Simulation summary

compound  space group  functional  phonon cut-off frequency ν_max [cm^-1]  average phonon frequency ⟨ω⟩ [cm^-1]  Debye temperature from the mean phonon frequency [K]  largest phonon band gap [cm^-1]  phonon zero-point energy E_ZP [meV per atom]  specific heat c_v at 298 K [kJ/(kg K)]
Ag3Co(CN)6  P-31m  r2SCAN meta-GGA  2266  527  1011  1619  98.0  0.533